Calculated properties

With r2SCAN, quasi-harmonic to first order, at constant pressure, with the electrons' part, if any, we obtain for orthorhombic MgGeN2 (Pna21) a heat capacity at constant pressure at 300 K (r2SCAN) of 68.8 J/(mol K).
Calculations on NiCoV6 (Pm-3, No. 200) with r2SCAN, quasi-harmonic to first order, at constant pressure, with the electrons' part, if any yield a heat capacity at constant pressure at 300 K (r2SCAN) of 188.0 J/(mol K).
With r2SCAN, quasi-harmonic to first order, at constant pressure, with the electrons' part, if any, we obtain for Ca2ZrO4 (Pbam) a heat capacity at constant pressure at 300 K (r2SCAN) of 142.8 J/(mol K).
With r2SCAN, quasi-harmonic to first order, at constant pressure, with the electrons' part, if any, we obtain for B2 AlIr a heat capacity at constant pressure at 300 K (r2SCAN) of 45.4 J/(mol K).
Calculations on Hf3BN2 (Immm) with r2SCAN, quasi-harmonic to first order, at constant pressure, with the electrons' part, if any yield a heat capacity at constant pressure at 300 K (r2SCAN) of 119.4 J/(mol K).
With r2SCAN, quasi-harmonic to first order, at constant pressure, with the electrons' part, if any, we obtain for CaAs2O6 (P-31m, No. 162) a heat capacity at constant pressure at 300 K (r2SCAN) of 156.6 J/(mol K).
With r2SCAN, quasi-harmonic to first order, at constant pressure, with the electrons' part, if any, we obtain for Nb5Ge3B (P63/mcm, No. 193) a heat capacity at constant pressure at 300 K (r2SCAN) of 206.1 J/(mol K).
Calculations on Ga2PtO5 (C2/m, No. 12) with r2SCAN, quasi-harmonic to first order, at constant pressure, with the electrons' part, if any yield a heat capacity at constant pressure at 300 K (r2SCAN) of 144.8 J/(mol K).
As measured, Ba2SiO4 (Pnma) has a heat capacity of 134.9 J/(mol K) (298 K). With r2SCAN, quasi-harmonic to first order, at constant pressure, with the electrons' part, if any, we obtain for orthorhombic Ba2SiO4 a heat capacity at constant pressure at 300 K (r2SCAN) of 137.2 J/(mol K).
With r2SCAN, quasi-harmonic to first order, at constant pressure, with the electrons' part, if any, we obtain for VCa3N3 (Cmcm, No. 63) a heat capacity at constant pressure at 300 K (r2SCAN) of 142.8 J/(mol K).
With r2SCAN+rVV10, quasi-harmonic to first order, at constant pressure, with the electrons' part, if any, we obtain for LiBa2AlGe2 (Ibam) a heat capacity at constant pressure at 300 K (r2SCAN) of 143.4 J/(mol K).
With r2SCAN, quasi-harmonic to first order, at constant pressure, with the electrons' part, if any, we obtain for Cu3Si (Pmmn, No. 59) a heat capacity at constant pressure at 300 K (r2SCAN) of 97.2 J/(mol K).